Calculated properties

Ir2Ag3LiO6 (C2/m, monoclinic) by r2SCAN -> constant-volume heat capacity (Cv, 50 K) 61 J/(mol K), constant-volume heat capacity (Cv, 100 K) 122 J/(mol K), constant-volume heat capacity (Cv, 200 K) 202 J/(mol K), constant-volume heat capacity (Cv, 298 K) 242 J/(mol K), constant-volume heat capacity (Cv, 600 K) 282 J/(mol K), constant-volume heat capacity (Cv, 1000 K) 293 J/(mol K)
CdAgPu (P-6m2, hexagonal) by r2SCAN -> E above hull 0.0 meV per atom, cohesive energy E_c 2.62 eV/atom, N(E_F) 1.07 per eV per atom, band value of the electronic specific heat coefficient 7.56 mJ/(mol K²), density 11.49 g/cm3, formation energy E_f calculated with spin–orbit coupling (SOC) -0.193 eV/atom
InIr2Ca2Ge3 (Cm, monoclinic) by r2SCAN -> E above hull 73 meV per atom, cohesive energy E_c 4.66 eV/atom, N(E_F) 0.37 per eV per atom, band value of the electronic specific heat coefficient 7.04 mJ/(mol K²), density 8.40 g/cm3, formation energy E_f calculated with spin–orbit coupling (SOC) -0.598 eV/atom
Sc2SbAs (R-3m) by r2SCAN -> frequency of the lowest Γ-point optical mode (negative values denote imaginary frequencies) 138.7 cm⁻¹, direction-averaged CLTE at 300 K 10.52 10⁻⁶/K, α_⊥c(300 K) 10.58 10⁻⁶/K, CTE ∥ c at 300 K 10.41 10⁻⁶/K, overall Grueneisen parameter (T = 300 K) 1.474, C_p(300 K) 95.84 J/(mol K)
Cu2NiMg4 (R-3m, rhombohedral) by r2SCAN -> E above hull 83 meV per atom, cohesive energy E_c 2.79 eV/atom, N(E_F) 0.40 per eV per atom, band value of the electronic specific heat coefficient 6.51 mJ/(mol K²), density 4.05 g/cm3
CrPdS2 (P63/mmc, hexagonal) by r2SCAN -> E above hull 216 meV per atom, cohesive energy E_c 3.94 eV/atom, N(E_F) 0.48 per eV per atom, band value of the electronic specific heat coefficient 4.52 mJ/(mol K²), density 5.66 g/cm3
Co7Nb6 mu phase, at 20 gigapascals by PBEsol+DMFT -> linear specific heat coefficient γ 56.03 mJ/(mol K²)
cubic cobalt diselenide (CoSe2) by r2SCAN -> heat capacity at constant pressure (T = 300 K) 72.0 J/(mol K), specific heat c at T = 300 K 0.332 J g⁻¹ K⁻¹, electronic specific heat C_el 0.6 J/(mol K) [experiment: heat capacity = 75.6 J/(mol K) (298 K, slightly extrapolated from data up to 282 K, read from graph)]
AlTiO3 (R-3, rhombohedral), +1.5% biaxial strain in (0001), no Poisson relaxation by PBEsol+DMFT -> linear specific heat coefficient γ 27.265 mJ/(mol K²)
AlGaZn4Pt2 (P-6m2, hexagonal) by r2SCAN -> E above hull 21 meV per atom, cohesive energy E_c 3.48 eV/atom, N(E_F) 0.21 per eV per atom, band value of the electronic specific heat coefficient 3.92 mJ/(mol K²), density 10 g/cm3, formation energy E_f calculated with spin–orbit coupling (SOC) -0.513 eV/atom
AuMgRbSe2 (Cmme, orthorhombic) by r2SCAN+rVV10 -> constant-volume heat capacity (Cv, 50 K) 63.0 J/(mol K), constant-volume heat capacity (Cv, 100 K) 92.0 J/(mol K), constant-volume heat capacity (Cv, 200 K) 113.0 J/(mol K), constant-volume heat capacity (Cv, 298 K) 119.0 J/(mol K), constant-volume heat capacity (Cv, 600 K) 123.5 J/(mol K), constant-volume heat capacity (Cv, 1000 K) 124.0 J/(mol K)
In2Pt2Ba (I4/mmm, tetragonal) by r2SCAN -> E above hull 1 meV per atom, cohesive energy E_c 4.43 eV/atom, N(E_F) 0.56 per eV per atom, band value of the electronic specific heat coefficient 6.60 mJ/(mol K²), density 10.36 g/cm3, formation energy E_f calculated with spin–orbit coupling (SOC) -0.761 eV/atom